{"compound": "PrCuCd", "space_group": "P-62m", "system": "(11-21) surface, ending in half a plane of CuCd over 2 Cu", "method": "r2SCAN meta-GGA", "work function [eV]": 3.48}
{"compound": "Sc3AgZn2 (001)", "space_group": "P4/mmm, tetragonal", "system": "Sc termination above Zn", "method": "r2SCAN meta-GGA", "work function [eV]": 3.29}
{"compound": "Hf3NiGe3", "space_group": "C2/m", "system": "(001) surface, no spin", "method": "r2SCAN meta-GGA", "work function [eV]": 3.99}
{"compound": "diiron silicide (Fe2Si)", "space_group": "P-3m1, trigonal", "system": "(0001) surface", "method": "r2SCAN meta-GGA", "work function [eV]": 4.11}